According to r²SCAN+rVV10, BaAg2BiAs (P4/nmm) has a formation energy of -0.5 eV/atom. According to r²SCAN, ZnNi2Ge (P4/mmm, No. 123) has a colour CIELAB (L*) of 74, a colour CIELAB (a*) of 1, a colour CIELAB (b*) of 12 and a colour CIELAB (C*) of 12. At the r²SCAN+U shifted to the HSE06 gap level, CoBaF5 (P212121, No. 19) shows an onset of direct absorption at 1 per μm of 4.37 eV, a computed onset above band gap of 0.09 eV, an onset of direct absorption at 10 per μm of 5.22 eV, a direct absorption at 589 nm of 0.00 per μm and an efficiency of an ideal solar cell 0.5 μm thick by direct absorption of 0.0 %. According to r²SCAN, CoSm2Ge2 (C2/m, No. 12) has an elastic constant (C44) of 62.5 GPa, an elastic constant (C55) of 45.1 GPa, an elastic constant (C66) of 63.7 GPa, an elastic constant (C15) of -10.4 GPa, an elastic constant (C25) of 3.8 GPa and an elastic constant (C35) of 6.0 GPa. According to r²SCAN, Ta2Os5SiB2 (P4/mbm) has a density of 17.75 g/cm³, an energy above competing phases of -82 meV/atom, a cohesive energy of 7.88 eV/atom and a states at Fermi level of 0.34 per eV per atom. According to r²SCAN+rVV10, C8H6CaO5 (P21/c, No. 14) has a mean electron effective mass of 10.00 m_e. At the PBE0 level, the V_{B}–Mg_{B} pair in c-boron nitride (remark: Mg_B–v_B can rearrange into a lower defect) shows a binding energy (positive if they attract) (Mg_B(-1) + v_B(0) → Mg_B–v_B(-1)) of 0.10 eV, a binding energy (positive if they attract) (Mg_B(-1) + v_B(-1) → Mg_B–v_B(-2)) of -0.21 eV and a binding energy (positive if they attract) (Mg_B(-1) + v_B(-2) → Mg_B–v_B(-3)) of -0.22 eV. At the r²SCAN level, Sn3Pt3CeLa2 (Amm2, No. 38) shows a magnetisation of 0.059 T. According to r²SCAN, In5ZnSr6 (Cmmm, No. 65) (remark: metallic, and in good metals electrons carry most of the heat) has a bulk over shear modulus of 1.59, a longitudinal sound speed of 3.37 km/s, a transverse sound speed of 1.97 km/s, a mean sound speed of 2.19 km/s, a Debye temperature of 203 K and a minimum lattice thermal conductivity of 0.40 W/(m K). According to r²SCAN, Y15GdO24 (C2, No. 5) has an isochoric specific heat at 298 K of 0.430 J/(g K). At the r²SCAN level, KLiRu2O8 (C2/m) shows an electrons per atom (filled shells, K 3p) of 6.0, a band centre from the Fermi level (filled shells, K 3p) of -12.99 eV, an electrons per atom (filled shells, Ru 4d) of 5.2, a band centre from the Fermi level (filled shells, Ru 4d) of -6.97 eV, an electrons per atom (filled shells, O 2p) of 4.7 and a band centre from the Fermi level (filled shells, O 2p) of -4.26 eV. At the r²SCAN+rVV10 level, ErHCl (R-3m, No. 166) shows a rms displacement at 298 K (Er, c) of 0.097 Å, a rms displacement at 298 K (Er, perpendicular to c) of 0.080 Å, a rms displacement at 298 K (H, c) of 0.149 Å, a rms displacement at 298 K (H, perpendicular to c) of 0.138 Å, a rms displacement at 298 K (Cl, c) of 0.100 Å and a rms displacement at 298 K (Cl, perpendicular to c) of 0.103 Å. At the r²SCAN+rVV10 level, orthorhombic RuB2(110) grown on L-Mg2NF(101) (remark: this method failed a lab check: work of separation) shows a work of separation of 1.34 J/m². According to GGA-PBEsol, ordered In2Si1.5Ge0.5O7 (R-3m, No. 166) has a longitudinal speed of sound in a polycrystal of 7.501 km/s, a transverse speed of sound in a polycrystal of 3.877 km/s and an elastic Debye temperature of 603.1 K. At the HSE level, Cu3Ag4F10 (I4/mmm, No. 139) shows a sizes of the largest moments within atomic spheres (Cu) of 0.87 μB. According to PET-OMat-S (machine-learned potential), a neutral Al vacancy (14-fold site) in RuRh2Al3 (P4/mmm) (24-atom cell, from the pure elements) has a formation energy of 3.9 eV.